At the r²SCAN level, SrCuAlGe2 (I-4m2) shows a per-atom electron population of the occupied Ge(4p) states of 3.4 and an occupied Ge 4p band center relative to the Fermi level of -3.51 eV. According to r²SCAN, Bi$_2$Pt$_2$LaBa (P$\bar{3}$m1, No. 164) (on the lattice of BaLaNi2Bi2) has a lowest ω$_{opt}$(Γ) (< 0 if imaginary) of 46.58 1/cm.